Simulation summary

With r²SCAN+rVV10 with HSE06 band edges, we obtain for a Mn atom occupying a Sr lattice site (Mn_Sr) in strontium gold sulfide SrAu2S2 [I4_1/amd] (in the growth that favours it most) a formation energy E_f of the defect with charge +2 for a Fermi level at the top of the valence band of 1.36 eV, a formation energy E_f of the defect with charge -1 for a Fermi level at the top of the valence band of 3.86 eV, a formation energy E_f of the defect with charge -2 for a Fermi level at the top of the valence band of 6.77 eV and a formation energy E_f of the defect with charge -3 for a Fermi level at the top of the valence band of 9.04 eV. Calculations on a missing Sr atom (V_Sr) in rock-salt SrTe [Fm-3m] (in the growth that favours it most) with r²SCAN+rVV10 with HSE06 band edges yield a formation energy E_f of the defect with charge -1 for a Fermi level at the top of the valence band of 2.87 eV and a formation energy E_f of the defect with charge -2 for a Fermi level at the top of the valence band of 3.66 eV. With r²SCAN with HSE06 band edges, we obtain for a F atom occupying an O lattice site (F_O) in La5O2NS4 [C2/m] (site 4i at 0.5 0 0.09, in the growth that favours it most) (remark: further charges may be stable) a formation energy E_f of the defect with charge +1 for a Fermi level at the top of the valence band of -1.89 eV. Calculations on a Mg atom occupying an In lattice site (Mg_In) in indium telluride In2Te3 [I4_1md] (in the growth that favours it most) with r²SCAN+rVV10 with HSE06 band edges (remark: further charges may be stable) yield a formation energy E_f of the defect with charge +1 for a Fermi level at the top of the valence band of 1.43 eV, a formation energy E_f of the defect with charge 0 for a Fermi level at the top of the valence band of 1.08 eV and a formation energy E_f of the defect with charge -1 for a Fermi level at the top of the valence band of 1.40 eV. With r²SCAN+rVV10 with HSE06 band edges, we obtain for an O atom occupying a Cl lattice site (O_Cl) in Ca3AsCl3 [Pm-3m] (in the growth that favours it most) (remark: further charges may be stable) a formation energy E_f of the defect with charge 0 for a Fermi level at the top of the valence band of 2.32 eV and a formation energy E_f of the defect with charge -1 for a Fermi level at the top of the valence band of 2.88 eV. With r²SCAN with HSE06 band edges, we obtain for Pt on Zn's site in Sr3ZnPtO6 [R-3c] (in the growth that favours it most) a formation energy E_f of the defect with charge +2 for a Fermi level at the top of the valence band of -0.99 eV, a formation energy E_f of the defect with charge -1 for a Fermi level at the top of the valence band of 3.71 eV and a formation energy E_f of the defect with charge -2 for a Fermi level at the top of the valence band of 7.38 eV. Calculations on a missing As atom (V_As) in GeAs4Te7 [P-3m1] (site 2d at 1/3 2/3 0.16, in the growth that favours it most) with r²SCAN+rVV10 with HSE06 band edges yield a formation energy E_f of the defect with charge +1 for a Fermi level at the top of the valence band of 0.40 eV, a formation energy E_f of the defect with charge 0 for a Fermi level at the top of the valence band of 0.22 eV, a formation energy E_f of the defect with charge -1 for a Fermi level at the top of the valence band of 0.22 eV, a formation energy E_f of the defect with charge -2 for a Fermi level at the top of the valence band of 0.22 eV and a formation energy E_f of the defect with charge -3 for a Fermi level at the top of the valence band of 0.23 eV. With r²SCAN with HSE06 band edges, we obtain for N on Bi's site in antiperovskite Ca3BiN [Pm-3m] (in the growth that favours it most) a formation energy E_f of the defect with charge 0 for a Fermi level at the top of the valence band of 2.18 eV, a formation energy E_f of the defect with charge -1 for a Fermi level at the top of the valence band of 3.36 eV and a formation energy E_f of the defect with charge -2 for a Fermi level at the top of the valence band of 5.18 eV. With r²SCAN+rVV10 with HSE06 band edges, we obtain for a F-on-O antisite (F_O) in SbOF3 [P-1] (site 2i at 0.03 0.77 0.68, in equilibrium with the phases into which the crystal would decompose) a formation energy E_f of the defect with charge +1 for a Fermi level at the top of the valence band of -2.15 eV, a formation energy E_f of the defect with charge 0 for a Fermi level at the top of the valence band of 1.58 eV and a formation energy E_f of the defect with charge -1 for a Fermi level at the top of the valence band of 4.86 eV. Calculations on a missing S atom (V_S) in silver aluminum sulfide AgAlS2 [P3m1] (site 1c at 2/3 1/3 0.26, in the growth that favours it most) with r²SCAN with HSE06 band edges (remark: further charges may be stable; The perfect crystal gains by a distortion that a defect or a carrier set off in another calculation, so it is probably unstable at 0 K, and these numbers are for the undistorted form) yield a formation energy E_f of the defect with charge +2 for a Fermi level at the top of the valence band of -1.27 eV, a formation energy E_f of the defect with charge +1 for a Fermi level at the top of the valence band of 0.63 eV and a formation energy E_f of the defect with charge 0 for a Fermi level at the top of the valence band of 2.19 eV. With r²SCAN with HSE06 band edges, we obtain for the Ca self-interstitial (Ca_i) in calcium tantalum oxide Ca2Ta2O7 [C2/m] (in the growth that favours it most) (remark: further charges may be stable) a formation energy E_f of the defect with charge +2 for a Fermi level at the top of the valence band of -6.50 eV, a formation energy E_f of the defect with charge +1 for a Fermi level at the top of the valence band of -1.74 eV and a formation energy E_f of the defect with charge 0 for a Fermi level at the top of the valence band of 3.29 eV. Calculations on a F atom occupying a S lattice site (F_S) in rubidium silver niobium sulfide Rb2AgNbS4 [Fddd] (in the growth that favours it most) with r²SCAN+rVV10 with HSE06 band edges yield a formation energy E_f of the defect with charge +1 for a Fermi level at the top of the valence band of 0.13 eV, a formation energy E_f of the defect with charge 0 for a Fermi level at the top of the valence band of 1.90 eV and a formation energy E_f of the defect with charge -1 for a Fermi level at the top of the valence band of 4.56 eV. Calculations on a missing Ba atom (V_Ba) in barium arsenide BaAs2 [P2_1/c] (site 2a at 0 0 0, in the growth that favours it most) with r²SCAN+rVV10 with HSE06 band edges (remark: The perfect crystal gains by a distortion that a defect or a carrier set off in another calculation, so it is probably unstable at 0 K, and these numbers are for the undistorted form) yield a formation energy E_f of the defect with charge -2 for a Fermi level at the top of the valence band of 2.00 eV. Calculations on an Al atom occupying a Si lattice site (Al_Si) in BaSi7P10 [P1] (site 1a at 0.49 0.64 0.52, in the growth that favours it most) with r²SCAN with HSE06 band edges (remark: further charges may be stable) yield a formation energy E_f of the defect with charge -1 for a Fermi level at the top of the valence band of 1.23 eV. With r²SCAN with HSE06 band edges, we obtain for a Cl atom occupying an O lattice site (Cl_O) in Ca2(Se2O5)(SeO3) [P-1] (site 2i at 0.25 0.07 0.96, in the growth that favours it most) a formation energy E_f of the defect with charge +1 for a Fermi level at the top of the valence band of -0.32 eV, a formation energy E_f of the defect with charge 0 for a Fermi level at the top of the valence band of 2.04 eV and a formation energy E_f of the defect with charge -1 for a Fermi level at the top of the valence band of 5.04 eV. Calculations on a missing Y atom (V_Y) in yttrium scandium oxide YScO3 [P6_3cm] (site 4b at 1/3 2/3 0.04, in the growth that favours it most) with r²SCAN with HSE06 band edges yield a formation energy E_f of the defect with charge +3 for a Fermi level at the top of the valence band of 4.20 eV, a formation energy E_f of the defect with charge +2 for a Fermi level at the top of the valence band of 4.50 eV, a formation energy E_f of the defect with charge +1 for a Fermi level at the top of the valence band of 5.27 eV, a formation energy E_f of the defect with charge 0 for a Fermi level at the top of the valence band of 6.78 eV, a formation energy E_f of the defect with charge -1 for a Fermi level at the top of the valence band of 8.54 eV and a formation energy E_f of the defect with charge -2 for a Fermi level at the top of the valence band of 9.29 eV. Calculations on a missing O atom (V_O) in yttrium zirconium oxide Y4Zr3O12 [P-1] (site 2i at 0.17 0.43 0.57, in the growth that favours it most) with r²SCAN with HSE06 band edges (remark: further charges may be stable) yield a formation energy E_f of the defect with charge +2 for a Fermi level at the top of the valence band of -7.04 eV, a formation energy E_f of the defect with charge +1 for a Fermi level at the top of the valence band of -3.19 eV, a formation energy E_f of the defect with charge 0 for a Fermi level at the top of the valence band of 1.04 eV, a formation energy E_f of the defect with charge -1 for a Fermi level at the top of the valence band of 6.11 eV and a formation energy E_f of the defect with charge -2 for a Fermi level at the top of the valence band of 11.21 eV. Calculations on a Ge atom occupying a Ga lattice site (Ge_Ga) in half-Heusler TaPtGa (in the growth that favours it most) with r²SCAN with HSE06 band edges (remark: further charges may be stable) yield a formation energy E_f of the defect with charge +1 for a Fermi level at the top of the valence band of -1.01 eV and a formation energy E_f of the defect with charge 0 for a Fermi level at the top of the valence band of 0.61 eV. With r²SCAN+rVV10 with HSE06 band edges, we obtain for interstitial Al in Cs3Al2Sb3 [P21/m] (in the growth that favours it most) a formation energy E_f of the defect with charge +2 for a Fermi level at the top of the valence band of 1.18 eV, a formation energy E_f of the defect with charge +1 for a Fermi level at the top of the valence band of 1.36 eV, a formation energy E_f of the defect with charge 0 for a Fermi level at the top of the valence band of 2.28 eV and a formation energy E_f of the defect with charge -1 for a Fermi level at the top of the valence band of 3.92 eV. With r²SCAN with HSE06 band edges, we obtain for P on Si's site in two-layer pseudowollastonite (CaSiO3) [C2/c] (site 4e at 0 0.84 0.25, in the growth that favours it most) a formation energy E_f of the defect with charge +1 for a Fermi level at the top of the valence band of -3.18 eV and a formation energy E_f of the defect with charge -1 for a Fermi level at the top of the valence band of 6.39 eV. Calculations on an Al atom occupying a Si lattice site (Al_Si) in Be2GeSiAs4 [I-4] (in the growth that favours it most) with r²SCAN with HSE06 band edges yield a formation energy E_f of the defect with charge 0 for a Fermi level at the top of the valence band of 0.64 eV and a formation energy E_f of the defect with charge -1 for a Fermi level at the top of the valence band of 0.68 eV. Calculations on the Ca self-interstitial (Ca_i) in calcium nitride Ca3N2 [R-3c] (in the growth that favours it most) with r²SCAN with HSE06 band edges (remark: further charges may be stable) yield a formation energy E_f of the defect with charge +1 for a Fermi level at the top of the valence band of 1.33 eV and a formation energy E_f of the defect with charge 0 for a Fermi level at the top of the valence band of 3.02 eV. With r²SCAN+rVV10 with HSE06 band edges, we obtain for a F atom occupying a S lattice site (F_S) in Cd2ZnSe2S [Cmc2_1] (in the growth that favours it most) a formation energy E_f of the defect with charge +1 for a Fermi level at the top of the valence band of -0.40 eV, a formation energy E_f of the defect with charge 0 for a Fermi level at the top of the valence band of 1.54 eV and a formation energy E_f of the defect with charge -1 for a Fermi level at the top of the valence band of 3.12 eV. With r²SCAN+rVV10 with HSE06 band edges, we obtain for a Mg atom occupying a Ga lattice site (Mg_Ga) in AgGaSiSe4 [I-4] (in the growth that favours it most) a formation energy E_f of the defect with charge 0 for a Fermi level at the top of the valence band of 1.18 eV and a formation energy E_f of the defect with charge -1 for a Fermi level at the top of the valence band of 1.32 eV.